Simulation summary

## CoNi₂(0001) surface (P3̄m1), 18.0 Å thick
rVV10 results
DOS within ~0.2 eV of E_F: 1.239 states/eV per atom
spin polarization P close to the Fermi level: -74.21 %
maximum spin magnetic moment on a single atom: 1.697 Bohr magnetons

## Sc₄CSeS₂ (Imma), ordered Imma structure with 46% unlike-atom pairs
HSE06 hybrid DFT results
computed energy gap: 0.00 eV